Compound  Space group  System  Theory  Average lattice thermal conductivity at 300 K from the Boltzmann transport equation (machine-learned potential, mass of one element changed) [W/(m K)]  Lattice thermal conductivity along the most conductive direction at 300 K from the Boltzmann transport equation (machine-learned potential, atomic mass of one element changed) [W/(m K)]  Lowest directional κL at 300 K from the phonon Boltzmann transport equation using a machine-learning interatomic potential, with one element's mass modified [W/(m K)]  Ratio of κph along the most conductive direction to that along the least conductive at 300 K with one element assigned a different mass (Boltzmann transport, ML force field)  MLIP-BTE mean phonon thermal conductivity κph at 300 K with no isotopic disorder and the atomic mass of one element replaced [W/(m K)]  Mean relative phonon linewidth at 300 K (BTE, machine-learning potential, one element's mass changed) [%]
GeC₂O₆  Pa-3  temperature: 300, mass of: Ge, mass: 47.9  Boltzmann equation in PET-MAD, on a structure that the potential relaxed and DFT didn't, with Ge's mass set to 47.9  5.12  5.12  5.12  1.00  5.14  2.00
yttrium vanadium oxide (YVO₄)  I4₁/amd  temperature: 300, mass of: Y, mass: 45.0  Boltzmann equation in PET-MAD, on a structure that the potential relaxed and DFT didn't, with Y's mass set to 45  11.23  15.62  9.03  1.73  11.25  1.58